CdK2RbBr5 (No. 140) by r²SCAN+rVV10 → avg. Bader vol. (Rb) 29.7 Å3, avg. Bader vol. (K) 21.3 Å3, avg. Bader vol. (Cd) 20.3 Å3, avg. Bader vol. (Br) 40.9 Å3